First-principles data

At the r2SCAN meta-GGA level, Ti<sub>5</sub>TaN<sub>6</sub> [C2/m, No. 12] shows a volume of the conventional unit cell (24 atoms) of 232.6 Å³.

At the DFT-LDA level, PdAu<sub>6</sub>Ga [I4/mmm, No. 139] shows a volume of the unit cell (Z = 2) of 260.3 Å³.

At the DFT-LDA level, CoNi [P-6m2, No. 187] shows a unit cell volume of 20.07 Å³ and a number of formula units Z of 1.

At the DFT (PBEsol) level, FrRb<sub>2</sub>Ag<sub>3</sub>P<sub>2</sub> [R-3m, No. 166] shows a conventional cell volume (hexagonal axes) of 685.9 Å³ and a number of formula units Z of 3.

According to r2SCAN+rVV10, AuCu3-type ThSn3 [Pm-3m] has a cell volume (4 atoms) of 105.2 Å³.

According to GFN1-xTB (tight binding), Ge<sub>3</sub>Si [P-3m1, No. 164] has a cell volume of 189.8 Å³ and a number of formula units Z of 2.

According to DFT-LDA, SrAg<sub>2</sub>Te<sub>2</sub> [I4/mmm, No. 139] has a cell volume (Z = 2) of 259.5 Å³.

According to r2SCAN meta-GGA, Rh<sub>5</sub>AuC<sub>4</sub> [C2/m, No. 12] has a cell volume V (Z = 16) of 1968 Å³.

At the r2SCAN meta-GGA level, NaLi<sub>3</sub>Ta<sub>4</sub>O<sub>12</sub> [Im-3, No. 204] shows a cell volume (40 atoms) of 432.8 Å³ and a volume per atom of 10.82 Å³.

According to DFT (PBEsol), Cd<sub>6</sub>S<sub>4</sub>SeTe [P3m1, No. 156] has a unit cell volume of 318.9 Å³, a number of atoms in the cell of 12 and a volume per atom of 26.57 Å³.

According to DFT (PBE), D03 triiron silicide has a volume of the unit cell of 175.8 Å³ and a number of atoms in the cell of 16.

According to DFT (PBEsol), CaFe2S4 [I4/m] has a unit cell volume (14 atoms) of 264.3 Å³.

According to DFT (PBE), NbSiC<sub>2</sub> [R3m, No. 160] has a unit cell volume (hexagonal axes, Z = 3) of 148.5 Å³ and a volume per atom of 12.38 Å³.

At the SevenNet-0 (machine-learned potential) level, MgSc<sub>2</sub>CSn [P4/mmm, No. 123] shows a cell volume V (Z = 1) of 90.96 Å³.

At the r2SCAN meta-GGA level, ScAlN<sub>2</sub> [P3m1, No. 156] shows a cell volume V (4 atoms) of 49.58 Å³.

According to PET-MAD-S 1.6 (machine-learned potential), CsRbF<sub>4</sub> [Cmmm, No. 65] has a volume of the conventional unit cell of 246.4 Å³ and a number of atoms in the cell of 12.